Computed values

With r2SCAN, we obtain for Na<sub>3</sub>BeF<sub>5</sub> [I4/mcm] a conventional cell volume of 394.9 Å³, a number of formula units Z of 4 and a volume per atom of 10.97 Å³.
Calculations on CaCd2ZnO4 [Amm2] with MACE-MPA-0 (machine-learned potential) yield a conventional cell volume (Z = 2) of 255.8 Å³ and a volume per atom of 15.99 Å³.
With r2SCAN+U, we obtain for ThV<sub>2</sub>O<sub>6</sub> [Cmmm] a conventional cell volume (Z = 4) of 436.7 Å³.
With r2SCAN+U+rVV10, we obtain for NaCaFe<sub>2</sub>Cl<sub>8</sub> [P-1] a conventional cell volume of 320.9 Å³, a number of formula units Z of 1 and a volume per atom of 26.74 Å³.
With r2SCAN, we obtain for Li2Ga7 [R3m] a conventional cell volume (hexagonal axes, Z = 6) of 1018 Å³ and a volume per atom of 18.85 Å³.
Calculations on ZnGaTe<sub>2</sub>I [Cm] with r2SCAN+rVV10 yield a conventional cell volume of 320.5 Å³, a number of atoms in the cell of 10 and a volume per atom of 32.05 Å³.
Calculations on B2 ZrCo [Pm-3m] with r2SCAN yield a conventional cell volume of 33.06 Å³ and a number of formula units Z of 1.
With HSE06, we obtain for In<sub>2</sub>Al<sub>3</sub>P<sub>3</sub>As<sub>2</sub> [Imm2] a conventional cell volume of 468.1 Å³ and a number of atoms in the cell of 20.